Simulation summary

According to DFT-HSE06, hafnia (space group P4/nbm) has a total spin moment of 0.00 μB per formula unit.